According to r2SCAN meta-GGA, F on O's site next to Sr on Zr's site in monoclinic ZrO2 in P21/c (remark: the host may rearrange around F_O–Sr_Zr(+1)) has a transition level ε(+/−) measured from the VBM of 0.29 eV. At the HSE06 hybrid DFT level, the Va_P defect in Al₄P₆S₁₈ in C2 (Wyckoff site 4c, atomic coordinates 0.19, 0.19, 0.17) shows a transition level ε(+/−) measured from the VBM of 1.77 eV and a transition level ε(+/−) measured down from the CBM of 1.44 eV. According to DD-RSH-CAM, Zr on Nd's site in NaNdTiO4 in P4/nmm (remark: further charges may be stable; The perfect crystal gains by a distortion that a defect or a carrier set off in another calculation, so it is probably unstable at 0 K, and these numbers are for the undistorted form; 4f levels left out) has a transition level ε(+/0) measured from the VBM of 5.25 eV. According to r2SCAN with HSE06 band edges, the Al_Zn defect in spinel In₂ZnO₄ (remark: further charges may be stable) has a transition level ε(+/0) measured from the VBM of 2.92 eV and a transition level ε(+/0) measured down from the CBM of 0.03 eV. According to HSE06 hybrid DFT, the W_Y defect in WY₆O₁₂ in R3̄ has a transition level ε(3+/2+) measured from the VBM of 3.17 eV, a transition level ε(3+/2+) measured down from the CBM of 1.37 eV, a transition level ε(2+/+) measured down from the CBM of 1.21 eV, a transition level ε(+/0) measured from the VBM of 3.65 eV and a transition level ε(+/0) measured down from the CBM of 0.88 eV. According to r2SCAN with HSE06 band edges, the N_Se defect in Be₅Te₃Se₂ in I4̄m2 has a transition level ε(0/−) measured from the VBM of 0.11 eV and a transition level ε(0/−) measured down from the CBM of 2.55 eV. At the HSE06 hybrid DFT level, Al on Hf's site in HfSiO4 in I41/amd shows a transition level ε(+/−) measured from the VBM of 0.98 eV and a transition level ε(+/−) measured down from the CBM of 6.26 eV. At the HSE06 hybrid DFT level, the Va_Ca–Va_Ca center in cubic CaF₂ (remark: the host may rearrange around v_Ca–v_Ca(-2); v_Ca–v_Ca(-3) may not be converged) shows a transition level ε(2−/3−) measured from the VBM of 3.54 eV and a transition level ε(2−/3−) measured down from the CBM of 5.92 eV. According to HSE06 hybrid DFT, the Al_Ca defect in Al₂Ca₃O₆ in I4/mmm (position 2a, x/a = 0, y/b = 0, z/c = 0) has a transition level ε(+/0) measured from the VBM of 3.77 eV and a transition level ε(+/0) measured down from the CBM of 0.44 eV. According to DD-RSH-CAM, the In_Pt defect in In₆PtGe₂O₉ in Fm3̄m has a transition level ε(0/−) measured from the VBM of 2.09 eV and a transition level ε(0/−) measured down from the CBM of 0.75 eV. At the r2SCAN with HSE06 band edges level, the C_O defect in scheelite-type MoCaO₄ in I4₁/a (remark: further charges may be stable) shows a transition level ε(4+/2+) measured from the VBM of 2.21 eV, a transition level ε(4+/2+) measured down from the CBM of 2.67 eV, a transition level ε(2+/+) measured from the VBM of 2.76 eV, a transition level ε(2+/+) measured down from the CBM of 2.12 eV, a transition level ε(+/0) measured from the VBM of 3.17 eV and a transition level ε(+/0) measured down from the CBM of 1.71 eV. According to HSE06 hybrid DFT, the Va_Cu defect in SnCuEr₃S₇ in P6₃ (remark: 4f levels left out) has a transition level ε(+/−) measured from the VBM of 0.52 eV and a transition level ε(+/−) measured down from the CBM of 1.96 eV. According to HSE06 hybrid DFT, the Oᵢ defect in Ca₅Ge₃O₁₁ in P1̄ has a transition level ε(+/0) measured from the VBM of 0.75 eV, a transition level ε(+/0) measured down from the CBM of 4.44 eV, a transition level ε(0/−) measured from the VBM of 2.62 eV, a transition level ε(0/−) measured down from the CBM of 2.57 eV, a transition level ε(−/2−) measured from the VBM of 2.85 eV and a transition level ε(−/2−) measured down from the CBM of 2.35 eV. According to r2SCAN with HSE06 band edges, the S_Zn defect in ZnDy₂S₄ in Pnma (remark: 4f levels left out) has a transition level ε(2+/+) measured from the VBM of 0.74 eV, a transition level ε(2+/+) measured down from the CBM of 2.58 eV, a transition level ε(+/0) measured from the VBM of 0.95 eV, a transition level ε(+/0) measured down from the CBM of 2.37 eV, a transition level ε(0/−) measured from the VBM of 1.21 eV and a transition level ε(0/−) measured down from the CBM of 2.11 eV. According to HSE06 hybrid DFT, the Ca_In defect in cubic In₂O₃ (remark: the host may rearrange around Ca_In(+1)) has a transition level ε(+/0) measured from the VBM of 0.35 eV and a transition level ε(+/0) measured down from the CBM of 2.26 eV. At the HSE06 hybrid DFT level, the Li_Ge defect in KGeH₃ in P2₁/m shows a transition level ε(+/−) measured from the VBM of 2.07 eV and a transition level ε(+/−) measured down from the CBM of 1.04 eV. According to r2SCAN+rVV10 with HSE06 band edges, the Va_F defect in Sn₂CaF₆ in P1̄ (Wyckoff site 2i, x = 0.14, y = 0.92, z = 0.4) has a transition level ε(+/0) measured from the VBM of 2.99 eV, a transition level ε(+/0) measured down from the CBM of 1.31 eV, a transition level ε(0/−) measured from the VBM of 3.34 eV and a transition level ε(0/−) measured down from the CBM of 0.96 eV. At the r2SCAN+rVV10 with HSE06 band edges level, the Baᵢ defect in MgBa₂As₂ in Cmc2₁ (remark: further charges may be stable) shows a transition level ε(2+/+) measured from the VBM of 1.25 eV and a transition level ε(2+/+) measured down from the CBM of 0.21 eV. According to HSE06 hybrid DFT, the F_Se defect in Cu₂B₂SeS₃ in C2 has a transition level ε(+/0) measured from the VBM of 1.52 eV, a transition level ε(+/0) measured down from the CBM of 1.05 eV, a transition level ε(0/−) measured from the VBM of 1.85 eV, a transition level ε(0/−) measured down from the CBM of 0.72 eV, a transition level ε(−/2−) measured from the VBM of 2.56 eV and a transition level ε(−/2−) measured down from the CBM of 0.01 eV. According to r2SCAN with HSE06 band edges, the C_O defect in Lu₃B₅O₁₂ in Pmna (4g (0.25, 0.66, 0.25)) (remark: further charges may be stable) has a transition level ε(4+/2+) measured from the VBM of 1.70 eV, a transition level ε(4+/2+) measured down from the CBM of 5.47 eV, a transition level ε(2+/+) measured from the VBM of 2.01 eV, a transition level ε(2+/+) measured down from the CBM of 5.16 eV, a transition level ε(+/0) measured from the VBM of 2.54 eV and a transition level ε(+/0) measured down from the CBM of 4.63 eV. According to r2SCAN with HSE06 band edges, Cr on Sn's site in AgSnO(PO4) in C2/c (remark: further charges may be stable) has a transition level ε(0/−) measured from the VBM of 1.53 eV and a transition level ε(0/−) measured down from the CBM of 1.66 eV. At the DD-RSH-CAM level, the Si_O defect in cubic Sc₂O₃ (remark: further charges may be stable) shows a transition level ε(4+/3+) measured from the VBM of 4.58 eV, a transition level ε(4+/3+) measured down from the CBM of 2.71 eV, a transition level ε(3+/0) measured from the VBM of 4.75 eV, a transition level ε(3+/0) measured down from the CBM of 2.53 eV, a transition level ε(0/−) measured from the VBM of 5.86 eV and a transition level ε(0/−) measured down from the CBM of 1.43 eV. At the PBE0 level, the Ti_Al–La_Al center in α-Al₂O₃ in R3̄c shows a transition level ε(3+/2+) measured from the VBM of 0.45 eV, a transition level ε(2+/+) measured from the VBM of 0.83 eV, a transition level ε(+/0) measured from the VBM of 4.63 eV, a transition level ε(0/−) measured from the VBM of 6.54 eV and a transition level ε(−/2−) measured from the VBM of 8.42 eV. According to r2SCAN meta-GGA, the Cᵢ–S_C center in diamond (C) (remark: the host may rearrange around S_C–C_i(0); the host may rearrange around S_C–C_i(-1)) has a transition level ε(0/−) measured from the VBM of 3.85 eV. According to HSE06 hybrid DFT, Sb on Se's site in ScSbSe3 in P21/m (site 2e at 0.4 0.25 0.16) has a transition level ε(0/−) measured from the VBM of 0.03 eV and a transition level ε(0/−) measured down from the CBM of 1.10 eV. At the DD-RSH-CAM level, the Cu_Ti defect in rutile (TiO₂) (remark: further charges may be stable) shows a transition level ε(−/2−) measured from the VBM of 0.98 eV and a transition level ε(−/2−) measured down from the CBM of 3.09 eV. At the HSE06 hybrid DFT level, Mg on Ga's site next to O on As's site in zinc-blende GaAs in F-43m shows a transition level ε(0/−) measured from the VBM of 1.24 eV, a transition level ε(0/−) measured down from the CBM of 0.11 eV, a transition level ε(−/2−) measured from the VBM of 1.26 eV and a transition level ε(−/2−) measured down from the CBM of 0.09 eV. At the r2SCAN with HSE06 band edges level, the Va_Ti defect in TiPbO₃ in C2/c (4e (0, 0.7, 0.25)) shows a transition level ε(+/0) measured from the VBM of 0.67 eV, a transition level ε(+/0) measured down from the CBM of 3.18 eV, a transition level ε(0/−) measured from the VBM of 1.33 eV, a transition level ε(0/−) measured down from the CBM of 2.52 eV, a transition level ε(−/2−) measured from the VBM of 1.43 eV and a transition level ε(−/2−) measured down from the CBM of 2.42 eV. According to DD-RSH-CAM, the Mgᵢ defect in Mg₂SeO₃F₂ in Pnma (remark: further charges may be stable) has a transition level ε(2+/0) measured from the VBM of 5.03 eV and a transition level ε(2+/0) measured down from the CBM of 4.10 eV. According to PBE0, the Va_In–N_O center in ZnGaInO₄ in P2/m (ordered arrangement of the alloy atoms) (remark: N_O–v_In(+4) may not be converged; N_O–v_In(+2) may not be converged) has a transition level ε(4+/2+) measured from the VBM of 1.36 eV. According to r2SCAN+rVV10 with HSE06 band edges, the Cs_Na defect in double perovskite ErNaCs₂Cl₆ (remark: further charges may be stable; 4f levels left out) has a transition level ε(+/0) measured from the VBM of 1.78 eV and a transition level ε(+/0) measured down from the CBM of 4.93 eV. At the HSE06 hybrid DFT level, the Hᵢ–Si_In center in zinc blende InP shows a transition level ε(2+/0) measured from the VBM of 0.77 eV and a transition level ε(2+/0) measured down from the CBM of 0.58 eV.